{"compound": "C18H26N2O20Yb2", "space_group": "P-1", "method": "r²SCAN+rVV10", "net magnetic moment [μB/atom]": 0.01}
{"compound": "BeCN2", "space_group": "R-3m", "method": "DFT-r2SCAN", "density [g/cm³]": 1.58, "energy above competing phases [meV/atom]": 370, "cohesive energy [eV/atom]": 5.47}
{"compound": "Fr2PtO2", "space_group": "I4/mmm", "method": "r²SCAN+rVV10", "formation energy [eV/atom]": -1.13}
{"compound": "Cu(111) (Fm-3m) on IrF3(0001) (R-3c)", "method": "r²SCAN+rVV10", "shortest distance across [Å]": 2.01}